{"formula": "C1 O1 Sc2", "sg": "No. 166", "xc": "PBE", "volume of the conventional unit cell (hexagonal axes) [Å³]": 144.8, "number of formula units Z": 3}